Nb2CSi [R-3m, rhombohedral] by PET-MAD-S 1.6 (machine-learned potential) => unit cell volume (hexagonal axes, Z = 3) 168.7 Å³
GaCoW4S8 [F-43m, cubic] by DFT (PBEsol) => unit cell volume (56 atoms) 941.9 Å³, volume per atom 16.82 Å³
niobium [Im-3m, cubic] by DFT (PBEsol) => unit cell volume 34.85 Å³, number of atoms in the cell 2
Ti3CaBa2O9 [P4/mmm, tetragonal] by rigid-ion Morse (force field) => unit cell volume (15 atoms) 185.3 Å³
tetragonal LiMnO2 [I41/amd] by r2SCAN+U => unit cell volume 295.7 Å³, number of atoms in the cell 32
Al23B50 [P-1, triclinic] by r2SCAN meta-GGA => unit cell volume (73 atoms) 624.2 Å³
Al2SbCl [P-6m2, hexagonal] by DFT-LDA => unit cell volume (Z = 2) 183.3 Å³, volume per atom 22.91 Å³
Cd2Hg2TeSe3 [C2, monoclinic] by r2SCAN+rVV10 => unit cell volume 481.6 Å³, number of formula units Z 2
BiAuS2 [P3m1] by rev-vdW-DF2 => unit cell volume 97.12 Å³, number of formula units Z 1
hcp lithium metal by PET-MAD-S 1.6 (machine-learned potential) => unit cell volume (2 atoms) 42.27 Å³
Sn4PbTe5 [I4/m, tetragonal] by r2SCAN meta-GGA => unit cell volume 657.2 Å³, number of atoms in the cell 20, volume per atom 32.86 Å³
HfAl2BaO6 [P4/mmm, tetragonal] by r2SCAN meta-GGA => unit cell volume 103.8 Å³, number of atoms in the cell 10
potassium ytterbium diselenide [R-3m, rhombohedral] by r2SCAN+rVV10 => unit cell volume (hexagonal axes, 12 atoms) 336.6 Å³, volume per atom 28.05 Å³
SnCaTe2 [C2/m, monoclinic] by r2SCANh+SOC => unit cell volume (Z = 2) 259.6 Å³
Pd2V [Immm, orthorhombic] by PET-MAD-S 1.6 (machine-learned potential) => unit cell volume (6 atoms) 84.54 Å³
Al2MnV [F-43m, cubic] by HISS => unit cell volume (Z = 4) 197.1 Å³, volume per atom 12.32 Å³